With r²SCAN, we obtain for Y3Ni4Ga7 [Immm] a unit cell volume (Z = 2) of 468.2 Å³.
Calculations on TaV2N3 [P-6m2, No. 187] with PBEsol yield a unit cell volume of 55.06 Å³ and a number of formula units Z of 1.
With HISS, we obtain for Ga3Al2N4Sb [R3m, No. 160] a volume of the unit cell (hexagonal axes, Z = 3) of 417.6 Å³.
Calculations on Ti2TaAl5 [Pmmm, No. 47] with MS-PBEl yield a unit-cell volume of 128.8 Å³ and a number of formula units Z of 1.
Calculations on SrAg2Zn2 [I4/mmm] with revPBE (remark: doubtful: it relaxed to a cell whose proportions differ from the given one's by over 8%) yield a unit cell volume (Z = 2) of 232.2 Å³ and a volume per atom of 23.22 Å³.
With PET-MAD-S 1.6 (machine-learned potential), we obtain for La3RhZn3Ge2 [P-62m, No. 189] a unit cell volume of 195.4 Å³, a number of formula units Z of 1 and a volume per atom of 21.71 Å³.
Calculations on K2MgPd2 [P4/nmm, No. 129] with r²SCAN yield a cell volume (Z = 10) of 1871 Å³.
With PBEsol, we obtain for Ru6GaSn [P-6m2, No. 187] a volume of the conventional unit cell (8 atoms) of 114.0 Å³ and a volume per atom of 14.25 Å³.
With PBE+D3(BJ), we obtain for W3SnS7Se [P3m1, No. 156] a unit cell volume of 224.8 Å³, a number of formula units Z of 1 and a volume per atom of 18.74 Å³.
With r²SCAN, we obtain for Sc5ZrP6 [C2/m, No. 12] a volume of the conventional unit cell of 448.6 Å³ and a number of atoms in the cell of 24.
With r²SCAN, we obtain for RbAg3Au2 [Cmcm, No. 63] a conventional cell volume of 577.7 Å³ and a number of formula units Z of 4.
With PBEsol, we obtain for LaScBr4Cl2 [Pm, No. 6] (remark: doubtful: it relaxed to a cell whose proportions differ from the given one's by over 8%) a unit-cell volume (Z = 1) of 232.8 Å³.
With r²SCAN+D4, we obtain for NH4GeCl3 [R3m] a conventional cell volume (hexagonal axes, 27 atoms) of 463.9 Å³.
With PW91, we obtain for LaGa2 [P6/mmm, No. 191] a cell volume of 72.81 Å³ and a number of formula units Z of 1.
Calculations on RbKHgSb [P-6m2, No. 187] with r²SCAN yield a cell volume (8 atoms) of 311.0 Å³.
With r²SCAN+U+rVV10, we obtain for KAgCo2Cl6 [C2/c, No. 15] a unit cell volume of 994.8 Å³ and a number of atoms in the cell of 40.
With PET-MAD-S 1.6 (machine-learned potential), we obtain for LaAg3Al2 [P6/mmm] a volume of the conventional unit cell (6 atoms) of 120.4 Å³.
With r²SCAN+U, we obtain for YTiNbO6 [P2_1/c, No. 14] a unit cell volume of 423.0 Å³ and a number of atoms in the cell of 36.
Calculations on SrMnGeO5 [P2_12_12_1, No. 19] with r²SCAN+U yield a volume of the conventional unit cell (Z = 4) of 435.2 Å³ and a volume per atom of 13.60 Å³.
Calculations on HfZr4N5 [Immm, No. 71] with MACE-MPA-0 (machine-learned potential) yield a unit-cell volume of 242.5 Å³ and a number of formula units Z of 2.
Calculations on Ti5Pd [Cmmm] with r²SCAN yield a conventional cell volume (12 atoms) of 199.3 Å³.
With BLYP, we obtain for B2 LuZn [Pm-3m] a cell volume V (Z = 1) of 42.73 Å³.
Calculations on PdP4 [P2_1/c, No. 14] with r²SCAN yield a cell volume (10 atoms) of 169.9 Å³.
Calculations on Rb2(NO2)Cl [Amm2, No. 38] with r²SCAN+rVV10 yield a cell volume V (12 atoms) of 259.1 Å³.
Calculations on WVN2 [P-6m2, No. 187] with rVV10 yield a cell volume V of 39.09 Å³ and a number of formula units Z of 1.
Calculations on monoclinic nitrogen dioxide [P2_1/c, No. 14] with PBEsol+D3 yield a conventional cell volume (Z = 4) of 143.7 Å³.
With r²SCAN, we obtain for Sm3PbN [Pm-3m, No. 221] a volume of the conventional unit cell (Z = 1) of 120.6 Å³ and a volume per atom of 24.13 Å³.
With r²SCAN, we obtain for Y4C5 [Pbam] a cell volume V of 289.6 Å³ and a number of atoms in the cell of 18.
With r²SCAN, we obtain for Ga2Al2BP5 [R3m] a unit cell volume (hexagonal axes, 30 atoms) of 560.1 Å³ and a volume per atom of 18.67 Å³.
Calculations on CuPt2NiAl4 [Pmmm] with r²SCAN yield a conventional cell volume of 106.9 Å³ and a number of atoms in the cell of 8.
With r²SCANh, we obtain for Ag2Ru2O7 [Fd-3m, No. 227] a conventional cell volume of 1020 Å³ and a number of atoms in the cell of 88.
With r²SCAN, we obtain for Cu2ZnCl4 [P-42m, No. 111] a volume of the unit cell (7 atoms) of 150.2 Å³.